Simulation summary

| compound | symmetry | method | result |
|---|---|---|---|
| NiAl15W8O48 | C2 | DFT-HSE06 | volume of the conventional unit cell (144 atoms) 1333 Å³ |
| TiMnFeSb | F-43m | DFT-r2SCAN | volume of the conventional unit cell 244.5 Å³; number of atoms in the cell 16 |
| MgZr2Sn | P4/mmm | optB86b-vdW | volume of the conventional unit cell (4 atoms) 85.75 Å³; volume per atom 21.44 Å³ |
| CoMn5S4 | Pm | DFT-r2SCAN | volume of the conventional unit cell 167.7 Å³; number of formula units Z 1; volume per atom 16.77 Å³ |